{"compound": "Y2Pd4ZnSn3", "space_group": "P-4m2", "method": "DFT (r2SCAN)", "number of 5s electrons per tin atom in filled states": 1.4, "centroid of the occupied Sn 5s PDOS (EF = 0) [eV]": -7.95, "number of 5p electrons per tin atom in filled states": 3.0, "centroid of the occupied Sn 5p PDOS (EF = 0) [eV]": -3.00}